{"compound": "TaRuIrAl", "space_group": "Pmmm, no. 47", "method": "PBEsol", "density of states within about 0.2 eV of the Fermi level [states/eV per atom]": 0.471, "mean Fermi velocity [10⁵ m/s]": 4.968, "shear modulus (Hill average) [GPa]": 103.5, "Young's modulus (Hill average) [GPa]": 274.0, "Drude plasma energy (mean over directions) [eV]": 4.887, "resistivity times mean free path, ρλ (mean over directions) [10⁻¹⁶ Ω m²]": 11.82}
{"compound": "Sr2CuZnO4", "space_group": "P4/mmm, no. 123", "system": "+2% biaxial strain in the (001) plane", "method": "r2SCAN+D4", "density of states within about 0.2 eV of the Fermi level [states/eV per atom]": 0.092, "energy relative to the unstrained cell [meV/atom]": 8.148, "mean in-plane stress, positive in tension [GPa]": 3.995}
{"compound": "Hf4AuC2As", "space_group": "P-6m2, no. 187", "method": "optB88-vdW", "density of states within about 0.2 eV of the Fermi level [states/eV per atom]": 0.435}
{"compound": "WCu", "space_group": "P4/mmm, no. 123", "method": "PBEsol", "density of states within about 0.2 eV of the Fermi level [states/eV per atom]": 0.816, "mean Fermi velocity [10⁵ m/s]": 5.010, "Drude plasma energy (mean over directions) [eV]": 7.359, "Drude plasma energy (in the basal plane) [eV]": 8.181, "Drude plasma energy (along c) [eV]": 5.350, "resistivity times mean free path, ρλ (mean over directions) [10⁻¹⁶ Ω m²]": 5.984}
{"compound": "Nb3Au2", "space_group": "I4/mmm, no. 139", "system": "+1.5% uniaxial strain along [001]", "method": "AM05", "density of states within about 0.2 eV of the Fermi level [states/eV per atom]": 0.704}
{"compound": "epsilon1-Cu3Ge", "space_group": "Pmmn", "system": "+1% uniaxial strain along [100]", "method": "r²SCAN", "density of states within about 0.2 eV of the Fermi level [states/eV per atom]": 0.261, "energy relative to the unstrained cell [meV/atom]": 0.526, "uniaxial stress, positive in tension [GPa]": 1.508}
{"compound": "La2HfRh4Sn3", "space_group": "P-4m2, no. 115", "method": "BEEF-vdW", "density of states within about 0.2 eV of the Fermi level [states/eV per atom]": 0.664}
{"compound": "NbMoN", "space_group": "Pmn21, no. 31", "method": "r²SCAN", "density of states within about 0.2 eV of the Fermi level [states/eV per atom]": 0.656, "Drude plasma energy (mean over directions) [eV]": 4.865, "resistivity times mean free path, ρλ (mean over directions) [10⁻¹⁶ Ω m²]": 9.435}
{"compound": "Pt5Rh3", "space_group": "R-3m, no. 166", "method": "PBEsol", "remark": "doubtful", "density of states within about 0.2 eV of the Fermi level [states/eV per atom]": 1.819}
{"compound": "CaCu4In", "space_group": "F-43m", "method": "OFR2", "density of states within about 0.2 eV of the Fermi level [states/eV per atom]": 0.466}
{"compound": "Sc2Co3Ga", "space_group": "R-3m, no. 166", "method": "r²SCAN", "density of states within about 0.2 eV of the Fermi level [states/eV per atom]": 1.138}
{"compound": "W2Pd3Pt3", "space_group": "C222, no. 21", "method": "r²SCAN", "density of states within about 0.2 eV of the Fermi level [states/eV per atom]": 0.608}
{"compound": "PbP", "space_group": "R-3m, no. 166", "method": "r2SCAN+D3(BJ)", "density of states within about 0.2 eV of the Fermi level [states/eV per atom]": 0.227, "mean Fermi velocity [10⁵ m/s]": 7.185}
{"compound": "CdSnZn2Te4", "space_group": "C2/m", "system": "+3% biaxial strain in the (010) plane", "method": "BLYP", "density of states within about 0.2 eV of the Fermi level [states/eV per atom]": 0.179}
{"compound": "Y2Ni2CSi2", "space_group": "C2/m", "system": "at 1.5 GPa", "method": "HISS", "density of states within about 0.2 eV of the Fermi level [states/eV per atom]": 0.354}
{"compound": "La2Pt3Ag3", "space_group": "Amm2", "method": "PBEsol", "density of states within about 0.2 eV of the Fermi level [states/eV per atom]": 0.488}
{"compound": "CoNi2InSb", "space_group": "P3m1, no. 156", "system": "on the lattice of PdNi2InSb", "method": "mBEEF", "density of states within about 0.2 eV of the Fermi level [states/eV per atom]": 0.753}
{"compound": "Y4Sb3S", "space_group": "Pmm2, no. 25", "method": "HSE12s", "density of states within about 0.2 eV of the Fermi level [states/eV per atom]": 0.277}
{"compound": "MnFe2Ni3(010)", "space_group": "Amm2, no. 38", "system": "3.4 Å film", "method": "HSE06", "density of states within about 0.2 eV of the Fermi level [states/eV per atom]": 0.243, "spin polarisation near the Fermi level [%]": 21.70, "largest spin moment on one atom [μB]": 4.283}
{"compound": "Y3Ni2MnAl3", "space_group": "P-62m, no. 189", "system": "-2.25% biaxial strain in the (0001) plane, other dimensions held", "method": "PBEsol", "density of states within about 0.2 eV of the Fermi level [states/eV per atom]": 0.746, "spin polarisation near the Fermi level [%]": 8.96, "largest spin moment on one atom [μB]": 2.442, "energy relative to the unstrained cell [meV/atom]": 12.15, "mean in-plane stress, positive in tension [GPa]": -4.925}
{"compound": "HfCu2(110)", "space_group": "I4/mmm, no. 139", "system": "9.2 Å film", "method": "r²SCAN", "density of states within about 0.2 eV of the Fermi level [states/eV per atom]": 0.387}
{"compound": "MgScPt", "space_group": "Cmcm, no. 63", "method": "LDA", "density of states within about 0.2 eV of the Fermi level [states/eV per atom]": 0.646}
{"compound": "LaZnSi", "space_group": "I-4m2, no. 119", "method": "r2SCAN+D4", "density of states within about 0.2 eV of the Fermi level [states/eV per atom]": 0.576}
{"compound": "Hf3Fe", "space_group": "Cmcm, no. 63", "method": "SCAN+rVV10", "density of states within about 0.2 eV of the Fermi level [states/eV per atom]": 1.066}